Calculated properties

* monoclinic TiSnSSe₃ in Cm: PBE+D3(BJ) conventional cell volume (Z = 2) 274.2 Å³